First-principles data

## Ba1 Cu1 S3 Sc1 (No. 63)
r²SCAN results
hole polaron binding energy (Fröhlich model): 55 meV
electron Fröhlich polaron binding energy: 53 meV